Calculated properties

With r2SCAN+rVV10, we obtain for La2Ga2Te (R-3m) a quadrupole coupling size (Ga) of 7.73 MHz, a highest NQR line (Ga) of 3.86 MHz, a field gradient Vzz (Te) of 0.81 ×10²¹ V/m² and a field gradient's asymmetry (Te) of 0.00.
With DFT-HSE06, we obtain for Rb2CaMgF6 (Fm-3m) an energy of formation of -3.48 eV/atom.
Calculations on the cubic Pd(100)/tetragonal LaCuOSe(102) interface with r2SCAN+rVV10 with HSE06 band edges (remark: this method failed a lab check: a barrier's change between two metals on one substrate) yield an electron barrier of 1.91 eV and a hole barrier of 0.718 eV.
With r2SCAN+U, we obtain for Sr2LaMoO6 (C2/m) a bulk over shear modulus of 3.05, a longitudinal sound speed of 5.75 km/s, a transverse sound speed of 2.75 km/s, a mean sound speed of 3.09 km/s, a Debye temperature of 373 K and a minimum lattice thermal conductivity of 1.0 W/(m K).